First-principles data

Task: estimate the r2SCAN meta-GGA result for La3CuGa10 (space group Pmmm).
Answer: plasma frequency 3.32 eV, rms Fermi velocity 5.44 ×10⁵ m/s, resistivity times mean free path 26.2 ×10⁻¹⁶ Ω m², lowest plasma frequency 2.07 eV, highest plasma frequency 3.89 eV and resistivity times mean free path along best axis 20.0 ×10⁻¹⁶ Ω m²

Task: estimate the r2SCAN meta-GGA result for La4AgN2 (space group Cmcm).
Answer: plasma frequency 2.19 eV, rms Fermi velocity 2.66 ×10⁵ m/s, resistivity times mean free path 29.2 ×10⁻¹⁶ Ω m², lowest plasma frequency 1.83 eV, highest plasma frequency 2.44 eV and resistivity times mean free path along best axis 22.6 ×10⁻¹⁶ Ω m²

Q: What does r2SCAN meta-GGA give for Pt₃In₂Sn (space group #63)?
A: The plasma frequency is 6.23 eV, the rms Fermi velocity is 9.52 ×10⁵ m/s, the resistivity times mean free path is 12.7 ×10⁻¹⁶ Ω m², the lowest plasma frequency is 5.23 eV, the highest plasma frequency is 6.77 eV and the resistivity times mean free path along best axis is 10.9 ×10⁻¹⁶ Ω m².

Q: What does r2SCAN meta-GGA give for Ti₃As₂ (space group #62)?
A: The plasma frequency is 1.64 eV, the rms Fermi velocity is 1.89 ×10⁵ m/s, the resistivity times mean free path is 38.9 ×10⁻¹⁶ Ω m², the lowest plasma frequency is 1.50 eV, the highest plasma frequency is 1.86 eV and the resistivity times mean free path along best axis is 33.6 ×10⁻¹⁶ Ω m².

Task: estimate the r2SCAN meta-GGA result for Mn2NiPt9 (space group P4/mmm).
Answer: plasma frequency 5.21 eV, rms Fermi velocity 4.11 ×10⁵ m/s, resistivity times mean free path 8.90 ×10⁻¹⁶ Ω m², lowest plasma frequency 4.70 eV, highest plasma frequency 5.45 eV and resistivity times mean free path along best axis 7.97 ×10⁻¹⁶ Ω m²

Task: estimate the r2SCAN meta-GGA result for Mg₂Ir (space group #63).
Answer: plasma frequency 4.76 eV, rms Fermi velocity 7.21 ×10⁵ m/s, resistivity times mean free path 16.4 ×10⁻¹⁶ Ω m², lowest plasma frequency 3.85 eV, highest plasma frequency 5.79 eV and resistivity times mean free path along best axis 11.4 ×10⁻¹⁶ Ω m²

Task: estimate the r2SCAN meta-GGA result for HfRh₆Al₅ (space group #65).
Answer: plasma frequency 3.80 eV, rms Fermi velocity 5.07 ×10⁵ m/s, resistivity times mean free path 18.6 ×10⁻¹⁶ Ω m², lowest plasma frequency 3.02 eV, highest plasma frequency 4.70 eV and resistivity times mean free path along best axis 10.9 ×10⁻¹⁶ Ω m²

Q: What does r2SCAN meta-GGA give for Au₅GaBi (space group #123)?
A: The plasma frequency is 6.08 eV, the rms Fermi velocity is 8.84 ×10⁵ m/s, the resistivity times mean free path is 12.3 ×10⁻¹⁶ Ω m², the lowest plasma frequency is 5.54 eV, the highest plasma frequency is 6.34 eV and the resistivity times mean free path along best axis is 11.5 ×10⁻¹⁶ Ω m².

Task: estimate the r2SCAN meta-GGA result for rutile NbO₂.
Answer: plasma frequency 4.60 eV, rms Fermi velocity 4.43 ×10⁵ m/s, resistivity times mean free path 11.5 ×10⁻¹⁶ Ω m², lowest plasma frequency 3.05 eV, highest plasma frequency 6.69 eV and resistivity times mean free path along best axis 6.23 ×10⁻¹⁶ Ω m²

Q: What does r2SCAN meta-GGA give for SrCaMg₂Ag₄ (space group #166)?
A: The plasma frequency is 5.98 eV, the rms Fermi velocity is 8.41 ×10⁵ m/s, the resistivity times mean free path is 12.3 ×10⁻¹⁶ Ω m², the lowest plasma frequency is 4.46 eV, the highest plasma frequency is 6.61 eV and the resistivity times mean free path along best axis is 10.2 ×10⁻¹⁶ Ω m².

Task: estimate the r2SCAN meta-GGA result for TiNi₅Ge (space group #123).
Answer: plasma frequency 2.60 eV, rms Fermi velocity 4.10 ×10⁵ m/s, resistivity times mean free path 34.3 ×10⁻¹⁶ Ω m², lowest plasma frequency 2.50 eV, highest plasma frequency 2.65 eV and resistivity times mean free path along best axis 34.1 ×10⁻¹⁶ Ω m²

Q: What does r2SCAN meta-GGA give for Ti4Nb2Sn3C3 (space group C2/c)?
A: The plasma frequency is 3.82 eV, the rms Fermi velocity is 4.20 ×10⁵ m/s, the resistivity times mean free path is 16.7 ×10⁻¹⁶ Ω m², the lowest plasma frequency is 2.19 eV, the highest plasma frequency is 4.42 eV and the resistivity times mean free path along best axis is 13.0 ×10⁻¹⁶ Ω m².

Task: estimate the r2SCAN meta-GGA result for Ca₂TaPt₄Ge₃ (space group #115).
Answer: plasma frequency 2.51 eV, rms Fermi velocity 2.65 ×10⁵ m/s, resistivity times mean free path 22.7 ×10⁻¹⁶ Ω m², lowest plasma frequency 2.34 eV, highest plasma frequency 2.59 eV and resistivity times mean free path along best axis 21.0 ×10⁻¹⁶ Ω m²

Q: What does r2SCAN meta-GGA give for CaPd6In (space group P-6m2)?
A: The plasma frequency is 3.71 eV, the rms Fermi velocity is 3.54 ×10⁵ m/s, the resistivity times mean free path is 15.1 ×10⁻¹⁶ Ω m², the lowest plasma frequency is 3.53 eV, the highest plasma frequency is 4.04 eV and the resistivity times mean free path along best axis is 11.7 ×10⁻¹⁶ Ω m².

Q: What does r2SCAN meta-GGA give for Ti₃Ga (space group #59)?
A: The plasma frequency is 2.00 eV, the rms Fermi velocity is 1.92 ×10⁵ m/s, the resistivity times mean free path is 25.4 ×10⁻¹⁶ Ω m², the lowest plasma frequency is 1.84 eV, the highest plasma frequency is 2.25 eV and the resistivity times mean free path along best axis is 19.7 ×10⁻¹⁶ Ω m².

Task: estimate the r²SCAN+rVV10 result for Ba₆AsTe₂At₃ (space group #12).
Answer: plasma frequency 2.78 eV, rms Fermi velocity 5.55 ×10⁵ m/s, resistivity times mean free path 36.3 ×10⁻¹⁶ Ω m², lowest plasma frequency 2.53 eV, highest plasma frequency 2.92 eV and resistivity times mean free path along best axis 33.6 ×10⁻¹⁶ Ω m²